Computed values

orthorhombic Ca3La2Y2 intermetallic (Cmmm) by r2SCAN meta-GGA => field gradient Vzz (La) 5.57 ×10²¹ V/m², field gradient's asymmetry (La) 0.07, quadrupole coupling size (La) 27.7 MHz, highest NQR line (La) 5.94 MHz, field gradient Vzz (Y) -2.19 ×10²¹ V/m², field gradient's asymmetry (Y) 0.05
LaYPt2Si2 (P-3m1) by r2SCAN meta-GGA => field gradient Vzz (La) -9.48 ×10²¹ V/m², field gradient's asymmetry (La) 0.00, quadrupole coupling size (La) 47.2 MHz, highest NQR line (La) 10.1 MHz, field gradient Vzz (Y) -2.73 ×10²¹ V/m², field gradient's asymmetry (Y) 0.00
orthorhombic K2CuNbS4 (potassium copper niobium sulfide) (Fddd) by r2SCAN+rVV10 => field gradient Vzz (K) 0.72 ×10²¹ V/m², field gradient's asymmetry (K) 0.47, quadrupole coupling size (K) 1.05 MHz, highest NQR line (K) 0.543 MHz, field gradient Vzz (Cu) -1.55 ×10²¹ V/m², field gradient's asymmetry (Cu) 0.51
Cs3Ac(PO4)2 (P21/m) by r2SCAN meta-GGA => field gradient Vzz (Ac) -21.2 ×10²¹ V/m², field gradient's asymmetry (Ac) 0.20
tetragonal Ti2Co2Ir2ZnIn (P-4m2) by r2SCAN meta-GGA => field gradient Vzz (Co) 0.24 ×10²¹ V/m², field gradient's asymmetry (Co) 0.92, quadrupole coupling size (Co) 2.48 MHz, highest NQR line (Co) 0.482 MHz, field gradient Vzz (Zn) 0.24 ×10²¹ V/m², field gradient's asymmetry (Zn) 0.00
tetragonal Cs2AmCl4 (cesium americium chloride) (I4/mmm) by r2SCAN+rVV10 => field gradient Vzz (Cs) -3.46 ×10²¹ V/m², field gradient's asymmetry (Cs) 0.00, quadrupole coupling size (Cs) 0.287 MHz, highest NQR line (Cs) 0.062 MHz
monoclinic RbCoOs2O8 (rubidium cobalt osmium oxide) (C2/m) by r2SCAN+U => field gradient Vzz (Rb) -6.09 ×10²¹ V/m², field gradient's asymmetry (Rb) 0.04, quadrupole coupling size (Rb) 19.6 MHz, highest NQR line (Rb) 9.83 MHz, field gradient Vzz (Co) 9.39 ×10²¹ V/m², field gradient's asymmetry (Co) 0.44
triclinic TiBr3 (titanium(III) bromide) (P-1) by r2SCAN+U+rVV10 => field gradient Vzz (Ti) 6.68 ×10²¹ V/m², field gradient's asymmetry (Ti) 0.05, quadrupole coupling size (Ti) 39.9 MHz, highest NQR line (Ti) 8.55 MHz